1. orthorhombic BaCrAs2 [Imm2]: DFT-PBE cell volume (16 atoms) 393.1 Å³
2. hexagonal TaNbN2 [P-6m2]: DFT-PBEsol cell volume (4 atoms) 42.55 Å³, volume per atom 10.64 Å³
3. TaNb5Si2 [P-4m2]: AM05 cell volume (8 atoms) 129.0 Å³, volume per atom 16.13 Å³
4. monoclinic Mg2CdZn3O6 [C2]: MACE-MPA-0 (machine-learned potential) cell volume (24 atoms) 311.5 Å³